Simulation summary

DFT (r2SCAN) gives cubic intermetallic Sc4Rh7Sn6 in Im-3m a hull distance of 69 meV per atom, a cohesive energy Ec of 5.13 eV atom⁻¹, a Fermi-level density of states of 0.45 per eV per atom, a band value of the electronic specific heat coefficient of 18.0 mJ/(mol K²), a ρ_calc of 8.64 g/cm³ and a ΔEf with SOC of -0.792 eV atom⁻¹.
DFT (r2SCAN) predicts that tetragonal intermetallic NbPd9Ga2 in P4/mmm has a hull distance of 8 meV per atom, a cohesive energy Ec of 4.58 eV atom⁻¹, a Fermi-level density of states of 0.38 per eV per atom, a band value of the electronic specific heat coefficient of 10.6 mJ/(mol K²) and a ρ_calc of 11.07 g/cm³.